{"formula": "LaPdSb", "sg": "F-43m", "xc": "r²SCAN", "largest coupling of a shear thickness vibration [%]": 1.1, "largest transverse coefficient e31,f of a clamped film [C/m²]": 0.32, "largest harvesting figure e31,f²/ε [GPa]": 0.6}